Simulation summary

When tetragonal Br5 Rb1 Sn2 (I4/mcm) is calculated with vdW-DF-cx, the unit cell volume (32 atoms) is 1012 Å³.